Calculations on tetragonal Al4CoRu3 (#139) with LDA yield a unit cell volume of 200.2 Å³ and a number of atoms in the cell of 16.
With PBE, we obtain for Ca2ZrTiO6 (P4/mmm) a unit cell volume (10 atoms) of 129.5 Å³.
With PBEsol, we obtain for KHI2 (I4/mcm) a unit cell volume (Z = 4) of 537.6 Å³ and a volume per atom of 33.60 Å³.
Calculations on rhombohedral Cr3MnTa2 (#166) with r²SCAN yield a unit cell volume (hexagonal axes, Z = 3) of 242.0 Å³ and a volume per atom of 13.44 Å³.
With r²SCAN, we obtain for orthorhombic GaIn6 (#57) a unit cell volume of 711.2 Å³ and a number of atoms in the cell of 28.
Calculations on monoclinic Si2TiV2W (#6) with BEEF-vdW yield a unit cell volume (6 atoms) of 84.63 Å³.
With r2SCAN+D4, we obtain for tetragonal Au2I4Pt (#87) a unit cell volume of 559.2 Å³ and a number of formula units Z of 2.
Calculations on rhombohedral Al2Ga3P5 (#160) with PBEsol yield a unit cell volume (hexagonal axes) of 607.2 Å³ and a number of formula units Z of 3.
Calculations on rhombohedral Co4GaTi3 (#166) with r²SCAN yield a unit cell volume (hexagonal axes, 24 atoms) of 307.0 Å³.
Calculations on cubic CoFePd2 (#216) with PET-OMat-S (machine-learned potential) yield a unit cell volume of 221.3 Å³ and a number of atoms in the cell of 16.
Calculations on hexagonal STeW (#186) with PET-MAD-S 1.6+D3(BJ) (machine-learned potential) yield a unit cell volume of 127.0 Å³, a number of atoms in the cell of 6 and a volume per atom of 21.17 Å³.
Calculations on tetragonal AlMo2Sb3 (#115) with MACE-MPA-0 (machine-learned potential) yield a unit cell volume of 115.6 Å³, a number of formula units Z of 1 and a volume per atom of 19.27 Å³.